Calculated properties

V$_6$GaAs (space group Pm$\bar{3}$, cubic)
functional: DFT (r2SCAN)
reflectance (450 nm): 60 %
reflectance (550 nm): 59 %
reflectance (633 nm): 60 %
reflectance (650 nm): 60 %

P2/c InNbO4(110) on Ia-3 Gd2O3(110)
functional: r²SCAN+rVV10
work of separation: 2.63 J/m²
shortest distance across: 1.97 Å
interface dipole: 1.97 eV

C$_8$H$_8$N$_6$NiS$_2$ (space group P2$_1$/c, monoclinic)
functional: r²SCAN+rVV10 shifted to the HSE06 gap
refractive index at 589 nm (at 17° from c): 1.71
refractive index at 589 nm (at 35° from a): 1.79
refractive index at 589 nm (along b): 2.08

Sc(TeO$_3$)F (space group Pnna, orthorhombic), oxygen vacancy ($\mathrm{V_{O}}$), site 8e at 0.06 0.55 0.59
functional: r²SCAN with HSE06 band edges
transition level above valence band (+2/0): 2.22 eV
transition level below conduction band (+2/0): 2.37 eV
transition level above valence band (0/-2): 3.25 eV
transition level below conduction band (0/-2): 1.35 eV

Cu12Sb4S13 (space group I-43m)
functional: B3LYP
calculated band gap: 0.0 eV

FeBrF3 (space group P21)
functional: r²SCAN+U+rVV10
energy of formation: -1.9 eV per atom

MgVRh (space group I4/mmm, tetragonal)
functional: DFT (r2SCAN)
resistivity times mean free path along worst axis: 60.5 ×10⁻¹⁶ Ω m²

Nb13Pt3 (space group Amm2)
functional: DFT (r2SCAN)
mean Bader charge (Nb): 0.36 e
mean Bader charge (Pt): -1.54 e

Cs3RbAg2Sb2 (space group Pm)
functional: r²SCAN+rVV10
energy above hull: 4 meV/atom
cohesive energy: 2.38 eV/atom
density: 4.91 g/cm³
formation energy with spin-orbit coupling: -0.492 eV/atom

Ba2Ta2S7 (space group C2/m)
functional: r²SCAN+rVV10
quadrupole coupling size (Ta): 952 MHz
highest NQR line (Ta): 200 MHz

NiTiS2 (space group Pnma)
functional: DFT (r2SCAN)
field gradient Vzz (Ni): -2.09 ×10²¹ V/m²
field gradient's asymmetry (Ni): 0.36
quadrupole coupling size (Ni): 8.18 MHz
highest NQR line (Ni): 4.18 MHz
field gradient Vzz (Ti): -1.08 ×10²¹ V/m²
field gradient's asymmetry (Ti): 0.74

CrVSe$_3$ (space group R$\bar{3}$, rhombohedral)
functional: DFT (r2SCAN)
quadrupole coupling size (V): 6.09 MHz
highest NQR line (V): 1.31 MHz
field gradient Vzz (Se): -10.0 ×10²¹ V/m²
field gradient's asymmetry (Se): 0.42

SrCuScS3 (space group Cmcm)
functional: r²SCAN + spin-orbit coupling
remark: The undoped crystal's own electrons and holes change the coefficient by 10 μV/K or more up to 10¹⁸ per cm³ at 900 K, and the second set's often at heavier doping and lower temperature too. Those values hang on the gap, and on giving electrons and holes the same relaxation time. r2SCAN usually makes a gap too narrow
undoped Seebeck coefficient (a, 600 K): -105 μV/K
undoped Seebeck coefficient (a, 900 K): -169 μV/K
undoped Seebeck coefficient (b, 600 K): -498 μV/K
undoped Seebeck coefficient (b, 900 K): -339 μV/K
undoped Seebeck coefficient (c, 600 K): 206 μV/K
undoped Seebeck coefficient (c, 900 K): 208 μV/K

BiCd$_2$VO$_6$ (space group Cmc2$_1$, orthorhombic)
functional: DFT (r2SCAN)
energy to give off O2: 4.81 eV per molecule
mass that the first step gives off as O2: 4.1 %

WO(AsO4) (space group C2/c)
functional: r²SCAN+U
electron mass (along c): 0.51 m_e
electron mass (normal to the bc plane): 1.5 m_e
electron mass (along b): 3.7 m_e

Au$_3$AsS$_3$ (space group R3c, rhombohedral), electron carriers
functional: HSE06 + spin-orbit coupling
Seebeck coefficient at 300 K (doping 1e+18 per cm³): -450 μV/K
Seebeck coefficient at 300 K (doping 1e+19 per cm³): -262 μV/K
Seebeck coefficient at 300 K (doping 1e+20 per cm³): -138 μV/K
Seebeck coefficient at 300 K (doping 1e+21 per cm³): -37 μV/K

Ba$_3$IrO$_6$ (space group Fm$\bar{3}$m, cubic)
functional: r²SCAN-L
volume: 17 Å³ per atom

Nb3P (space group I-4)
functional: DFT (r2SCAN)
permittivity at 633 nm (ε1): 0.27
permittivity at 633 nm (ε2): 28

Pt$_5$HgP (space group P4/mmm, tetragonal)
functional: PBEsol + spin-orbit coupling
electron phonon coupling lambda: 0.28
three lowest branches share of lambda: 30 %
superconducting temperature: 0.00 K
superconducting temperature anisotropic: 0.00 K
Sommerfeld coefficient with phonon enhancement: 9.6 mJ/(K² mol of formula units)
states of both spins at Fermi level: 0.46 per eV per atom

cubic LaPd$_3$(110)/cubic BAs(110) stack
functional: r²SCAN+rVV10
remark: this method failed a lab check: work of separation
work of separation: 2.22 J/m²

Co$_2$AlGa$_2$ (space group P$\bar{3}$m1, trigonal)
functional: hybrid DFT (HSE06)
lowest optical phonon at the zone centre (negative if imaginary): 158.9 cm⁻¹

AgV$_3$O$_8$ (space group P2$_1$/m, monoclinic), (10$\bar{1}$) surface, half a plane of Ag termination above O
functional: DFT (r2SCAN)
tensile surface stress averaged over directions: -0.3 N/m

Ti$_4$Nb$_4$Zn (space group I4/mmm, tetragonal)
functional: DFT (r2SCAN)
states at the Fermi level: 1.20 per eV per atom

NaSr$_3$SbO$_6$ (space group R$\bar{3}$c, rhombohedral), at 300 K
functional: DFT (r2SCAN)
lattice thermal conductivity: 4.9 W/(m K)
isotopically pure lattice thermal conductivity: 4.9 W/(m K)
lattice thermal conductivity in 100 nm grains: 3.4 W/(m K)
lattice thermal diffusivity: 2.1 mm²/s
isochoric heat capacity: 2.36 MJ/(m³ K)
heat capacity weighted anharmonic linewidth percent of frequency: 1.9